Simulation summary

formula  space group  system  theory  azimuthally averaged tensile surface stress [N/m]
TbRu2Ge2  I4/mmm  (101) surface, ending in half a plane of Tb over Ru  DFT-r2SCAN  0.4